According to DFT-HSE06, ZnGeP2 (Pmn2_1) has a median optical transition energy E_med of 4.859 eV and a total energy with respect to the I-42d-ordered phase of 72.40 meV atom⁻¹.

At the DFT-r2SCAN level, CdGe2O5 (P-1) shows a hole mass 18° off [11−1] of 2.9 m0, a hole mass 9° off [1−10] of 8.2 m0 and a m_h* (20° from c*) of 9.9 m0.